{"compound": "trigonal SrGaGeH", "space_group": "P3m1", "method": "r²SCAN", "electrons per atom (filled shells, Ge 4p)": 3.4, "band centre from the valence band top (filled shells, Ge 4p) [eV]": -2.06, "electrons per atom (filled shells, H 1s)": 1.3, "band centre from the valence band top (filled shells, H 1s) [eV]": -4.80}
{"compound": "rhombohedral LaAu9Bi2", "space_group": "R-3m", "method": "r²SCAN", "electrons per atom (filled shells, La 5d)": 2.0, "band centre from the Fermi level (filled shells, La 5d) [eV]": -3.24, "electrons per atom (filled shells, La 4f)": 0.2, "band centre from the Fermi level (filled shells, La 4f) [eV]": -2.65, "electrons per atom (filled shells, Au 5d)": 9.7, "band centre from the Fermi level (filled shells, Au 5d) [eV]": -4.47}
{"compound": "cubic Sr3Rh4Zn4", "space_group": "I-43m", "method": "r²SCAN", "electrons per atom (filled shells, Rh 4d)": 8.8, "band centre from the Fermi level (filled shells, Rh 4d) [eV]": -1.83, "electrons per atom (filled shells, Zn 3d)": 10, "band centre from the Fermi level (filled shells, Zn 3d) [eV]": -6.82}
{"compound": "tetragonal MgAg2Au9", "space_group": "P4/mmm", "method": "r²SCAN", "electrons per atom (filled shells, Ag 4d)": 9.9, "band centre from the Fermi level (filled shells, Ag 4d) [eV]": -4.57, "electrons per atom (filled shells, Au 5d)": 9.8, "band centre from the Fermi level (filled shells, Au 5d) [eV]": -4.51}
{"compound": "Cr(Se2O5)(HSeO3)", "space_group": "Pnma", "method": "r2SCAN+U", "electrons per atom (filled shells, O 2p)": 4.8, "band centre from the valence band top (filled shells, O 2p) [eV]": -3.44}
{"compound": "BaCu2As2", "space_group": "P4/mmm", "method": "r²SCAN", "electrons per atom (filled shells, As 4p)": 4.2, "band centre from the Fermi level (filled shells, As 4p) [eV]": -3.66}
{"compound": "Ca2RhIr3Ga4", "space_group": "P-4m2", "method": "r²SCAN", "electrons per atom (filled shells, Rh 4d)": 8.5, "band centre from the Fermi level (filled shells, Rh 4d) [eV]": -2.14, "electrons per atom (filled shells, Ir 5d)": 8.3, "band centre from the Fermi level (filled shells, Ir 5d) [eV]": -2.44, "electrons per atom (filled shells, Ga 4s)": 1.2, "band centre from the Fermi level (filled shells, Ga 4s) [eV]": -6.93}
{"compound": "tetragonal YPt7Bi2P2", "space_group": "I4/mmm", "method": "r²SCAN", "electrons per atom (filled shells, Y 4d)": 2.2, "band centre from the Fermi level (filled shells, Y 4d) [eV]": -3.74, "electrons per atom (filled shells, Pt 5d)": 8.9, "band centre from the Fermi level (filled shells, Pt 5d) [eV]": -3.67, "electrons per atom (filled shells, Bi 6s)": 1.9, "band centre from the Fermi level (filled shells, Bi 6s) [eV]": -10.94}
{"compound": "rhombohedral La2Rh3Au", "space_group": "R-3m", "method": "r²SCAN", "electrons per atom (filled shells, Au 5d)": 9.5, "band centre from the Fermi level (filled shells, Au 5d) [eV]": -5.41}
{"compound": "cubic ZrFe", "space_group": "Pm-3m", "method": "r²SCAN", "electrons per atom (filled shells, Zr 4d)": 3.2, "band centre from the Fermi level (filled shells, Zr 4d) [eV]": -2.09, "electrons per atom (filled shells, Fe 3d)": 6.9, "band centre from the Fermi level (filled shells, Fe 3d) [eV]": -1.56}
{"compound": "La2PtAu3", "space_group": "Pmm2", "method": "r²SCAN", "electrons per atom (filled shells, Au 5d)": 9.6, "band centre from the Fermi level (filled shells, Au 5d) [eV]": -4.76}
{"compound": "rhombohedral TlV(SO4)2", "space_group": "R-3", "method": "r2SCAN+U", "electrons per atom (filled shells, Tl 6s)": 2.0, "band centre from the valence band top (filled shells, Tl 6s) [eV]": -2.95, "electrons per atom (filled shells, Tl 6p)": 0.4, "band centre from the valence band top (filled shells, Tl 6p) [eV]": -4.53, "electrons per atom (filled shells, V 3d)": 3.0, "band centre from the valence band top (filled shells, V 3d) [eV]": -2.16}